When BaCuO2 (space group Cmmm) is calculated with r2SCAN, the volume is 15 Å³ per atom. We ran r²SCAN with HSE06 band edges on an aluminum-site vacancy in strontium gallium aluminum sulfide SrGaAlS₄ (space group P4/nbm, #125) (remark: further charges may be stable) and found that its zero phonon line (electron capture at charge +1) is 2.02 eV, its relaxation energy (electron capture at charge +1) is 1.57 eV, its mean phonon energy (electron capture at charge +1) is 29 meV and its classical barrier to nonradiative capture (electron capture at charge +1) is 0.03 eV. When perovskite bismuth indate (space group Pna2₁, #33) (biaxially strained by +2.25% in the (100) plane) is calculated with r2SCAN, the longest distance from O to its first shell of neighbours is 2.475 Å and the strain normal to the (100) plane is -2.107 %. We ran PBEsol on the strontium titanium oxide SrTi₃O₇ (space group P2₁/m, #11) and found that its calculated smallest direct gap is 2.755 eV. When La6C2NF3 (space group C2/m) is calculated with r2SCAN, the mean interband ε2 from 800 to 2500 nm is 12. We ran r²SCAN+rVV10 on the calcium bismuth telluride Ca₈Bi₅Te (space group I-4, #82) and found that its elastic constant (C11) is 78.1 GPa, its elastic constant (C12) is 20.8 GPa, its elastic constant (C13) is 20.3 GPa, its elastic constant (C33) is 75.6 GPa, its elastic constant (C44) is 16.3 GPa and its elastic constant (C66) is 18.7 GPa. We ran r²SCAN+U on MoO(PO4) (space group Cc) and found that its magnetic moment is 0.0 μB per atom. We ran r2SCAN on amorphous Co57Ni27B16 (remark: a learned potential made the glass; some cells are partly ordered) and found that its harmonic heat capacity (100 K) is 0.230 J/(g K), its harmonic heat capacity (150 K) is 0.321 J/(g K), its harmonic heat capacity (200 K) is 0.374 J/(g K), its harmonic heat capacity (250 K) is 0.407 J/(g K), its harmonic heat capacity (300 K) is 0.427 J/(g K) and its harmonic heat capacity (400 K) is 0.451 J/(g K). We ran r2SCAN on the sodium neptunium tantalum nitride Na₄Np₃TaN₈ (space group R-3m, #166) and found that its magnetisation is 0.31 T and its spin polarisation at Fermi level is 100 %. When the Cu-Co-Al compound Cu₄CoAl₅ (space group P4/mmm, #123) is calculated with SevenNet-0 (machine-learned potential) (remark: doubtful: it relaxed to a cell whose proportions differ from the given one's by over 8%; without LO-TO splitting), the highest zone-center phonon is 304 cm⁻¹. When the Zr-Co-Ga compound Zr₂Co₂Ga (space group Immm, #71) is calculated with r2SCAN (remark: metallic, and in good metals electrons carry most of the heat), the bulk over shear modulus is 2.58, the longitudinal sound speed is 5.30 km/s, the transverse sound speed is 2.68 km/s, the mean sound speed is 3.01 km/s, the Debye temperature is 355 K and the minimum lattice thermal conductivity is 0.93 W/(m K). When a calcium antisite on the aluminum site in calcium aluminum phosphide Ca₃AlP₃ (space group Pnma, #62) is calculated with HSE06 (remark: further charges may be stable), the transition level above valence band (+1/0) is 0.00 eV, the transition level below conduction band (+1/0) is 1.56 eV, the transition level above valence band (0/-1) is 0.10 eV and the transition level below conduction band (0/-1) is 1.45 eV. When the scandium hafnium carbide Sc₂Hf₄C₇ (space group I4/mmm, #139) is calculated with r²SCAN with the coupling to phonons, the Sommerfeld coefficient γ in r2SCAN is 9.10 mJ/(mol K²). We ran r2SCAN on the sodium europium sulfide NaEuS₂ (space group R-3m, #166) and found that its log moment slope with log volume is 0.09 and its hydrostatic bulk modulus is 40.5 GPa. We ran r²SCAN+rVV10 on Ta2Te2Se (space group C2/m) and found that its colour CIELAB (L*) is 68, its colour CIELAB (a*) is -2, its colour CIELAB (b*) is 0.00 and its colour CIELAB (C*) is 2. We ran r²SCAN+SOC on MgHg₃S₂Se₂ (space group R3m, #160) (remark: doubtful: it includes the strain energy of another functional's geometry) and found that its formation energy is -0.4 eV per atom. We ran r2SCAN on boron replacing silicon paired with the hydrogen interstitial in Si₂N₂O (disilicon dinitride oxide) (space group Cmc2₁, #36) and found that its binding energy (positive if they attract) (B_Si(0) + H_i(+1) → B_Si–H_i(+1)) is 0.70 eV and its binding energy (positive if they attract) (B_Si(-1) + H_i(+1) → B_Si–H_i(0)) is 1.54 eV. When the scandium rhodium zinc silicide Sc₂Rh₅ZnSi₂ (space group P4/mbm, #127) is calculated with r2SCAN, the permittivity at 633 nm (ε1) is -2.8 and the permittivity at 633 nm (ε2) is 19. When the Ta-Co-Ga compound TaCo₄Ga₃ (space group I4/mmm, #139) is calculated with r2SCAN, the formation energy is -0.3 eV per atom. We ran r2SCAN on a WTeO₆(10-10) slab (space group R-3, #148) (top layer 2 O, then WTeO₂) and found that its surface energy is 1.1 J/m². When EuZnGeS₄ (space group Fddd, #70) is calculated with revPBE, the spin moment of Eu is 6.80 μB. When Si₄C₃Ge (space group P-43m, #215) is calculated with PBEsol+D3(BJ), the volume is 12 Å³ per atom. We ran PBEsol on Ga₃As₂Sb (space group Pmn2₁, #31) and found that its formation energy is -0.2 eV per atom. We ran r²SCAN with spin–orbit coupling on electrons in the conduction band of calcium bismuth iridium oxide Ca₂BiIrO₈ (space group Cmmm, #65) (remark: The undoped crystal's own electrons and holes change the coefficient by 10 μV/K or more up to 10¹⁸ per cm³ at 300 K, up to 10²⁰ at 600 K and up to 10²¹ at 900 K, and the second set's often at heavier doping and lower temperature too. Those values, of which some even have their sign reversed, hang on the gap, and on giving electrons and holes the same relaxation time. r2SCAN usually makes a gap too narrow. HSE06 gives these bands a gap of 1.25 eV) and found that its highest power factor over relaxation time (300 K) is 14 ×10¹⁰ W/(m K² s), its highest power factor over relaxation time (600 K) is 12 ×10¹⁰ W/(m K² s) and its highest power factor over relaxation time (900 K) is 7.6 ×10¹⁰ W/(m K² s).